Ag1 La3 Se7 Sn1 (P6₃, no. 173) / r²SCAN+rVV10 shifted to the HSE06 gap / refractive index at 589 nm (across c) 3.09 / refractive index at 589 nm (along c) 3.08